Computed values

Within r2SCAN meta-GGA, rhombohedral Sm is found to have a conventional cell volume (hexagonal axes) of 310.6 Å³, a number of atoms in the cell of 9 and a volume per atom of 34.51 Å³.
Within DFT (PBEsol), Fe9MnTi2N3 (P-3m1) is found to have a unit cell volume (15 atoms) of 151.6 Å³.
Within DFT (PBEsol), ordered In0.4Al0.6P (R3m) is found to have a unit cell volume (hexagonal axes, 30 atoms) of 669.8 Å³.
Within r2SCAN meta-GGA, AlCoTa (P-62m) is found to have a volume of the unit cell of 126.8 Å³ and a number of atoms in the cell of 9.
Au4HfSc5 (P4/mmm) was studied in HSE06 hybrid DFT, where its unit cell volume equals 203.5 Å³, its number of formula units Z equals 1 and its volume per atom equals 20.35 Å³.
Within r2SCAN meta-GGA, CoSrSb2S5 (I4/mcm) is found to have a cell volume V of 842.8 Å³, a number of formula units Z of 4 and a volume per atom of 23.41 Å³.
WIn3Sc3O12 (R3) was studied in CHGNet 0.3.0+D3(BJ) (machine-learned potential), where its cell volume (hexagonal axes) equals 684.5 Å³ and its number of formula units Z equals 3.
Within DFT-LDA, NbSnPb2O6 (P4/mmm) is found to have a cell volume (Z = 1) of 131.9 Å³ and a volume per atom of 13.19 Å³.
ordered Sn0.25Ge0.75S0.25Se0.75 (Pmm2) was studied in PET-OMat-S (machine-learned potential), where its unit cell volume equals 193.8 Å³ and its number of atoms in the cell equals 8.
Ag2TlAsO4 (I-42m) was studied in r2SCAN meta-GGA, where its cell volume V (Z = 2) equals 252.8 Å³.
LaScTaNbO8 (C2) was studied in MACE-MPA-0 (machine-learned potential), where its unit cell volume (Z = 2) equals 306.5 Å³.
SnZrHf2S8 (P1) was studied in rev-vdW-DF2, where its conventional cell volume (24 atoms) equals 540.4 Å³ and its volume per atom equals 22.52 Å³.
ScMnNi4 (P63mc) was studied in r2SCAN meta-GGA, where its cell volume V equals 152.6 Å³, its number of formula units Z equals 2 and its volume per atom equals 12.72 Å³.
MnHgS2 (P3m1) was studied in DFT (PBE) (remark: not the ground state), where its cell volume (4 atoms) equals 97.63 Å³.
Within DFT (PBEsol), NiAs-type BiPt (P63/mmc) is found to have a unit cell volume (4 atoms) of 90.25 Å³.
Within r2SCAN meta-GGA, Nb5Zr3Mg (I4mm) is found to have a unit cell volume (18 atoms) of 365.2 Å³ and a volume per atom of 20.29 Å³.
Within r2SCAN+rVV10, ErOHSe (Pnma) is found to have a volume of the unit cell of 230.7 Å³ and a number of formula units Z of 4.
Y3ZrO (Pm-3m) was studied in r2SCAN meta-GGA, where its cell volume V (Z = 1) equals 113.8 Å³.
ReNbTaB4 (Imm2) was studied in r2SCAN meta-GGA, where its unit cell volume equals 141.3 Å³ and its number of formula units Z equals 2.
Within HSE06 hybrid DFT, AgCsS3 (C2/c) is found to have a cell volume of 615.1 Å³ and a number of formula units Z of 4.
PbMgAsO4Cl (C2/c) was studied in r2SCAN meta-GGA, where its unit cell volume equals 507.8 Å³ and its number of formula units Z equals 4.
MgHgSe2 (Pm) was studied in r2SCAN meta-GGA, where its unit-cell volume (4 atoms) equals 111.4 Å³ and its volume per atom equals 27.84 Å³.
Within DFT (PBE), Ge3Si (P3m1) is found to have a unit-cell volume of 183.6 Å³ and a number of formula units Z of 2.
Within HSE06 hybrid DFT, Ca11Sb12O41 (P3m1) is found to have a unit cell volume (Z = 1) of 827.5 Å³ and a volume per atom of 12.93 Å³.